Calculated properties

formula, space group, system, theory, formation energy per atom [eV per atom], experiment
NaScGe2O6, Pmc21, nonmagnetic calculation, DFT-r2SCAN, -2.31, -
PbI2, Pnnm, -, r2SCAN+rVV10, -0.69, "PbI2 (trigonal, P-3m1): formation enthalpy -175.5 kJ/mol (298 K)"
PdBe3, Pm-3n, -, DFT-r2SCAN, -0.17, -
Zr5BSb3, P63/mcm, -, DFT-r2SCAN, -0.89, -
RbTlO, C2/m, -, r2SCAN+rVV10, -1.11, -
TaO2, P21/c, -, DFT-r2SCAN, -2.81, -
TaNbS2Cl2, P3m1, -, vdW-DF-cx, -1.32, -
Cu7Ga11S20, P222, -, HSE06+D3, -0.71, -